AgCuCdSiTe₄ (space group I4̄, No. 82)
functional: ensemble Monte Carlo (on r²SCAN's valleys corrected by HSE06)
electron vd (100 kV/cm): 0.44 10⁷ cm/s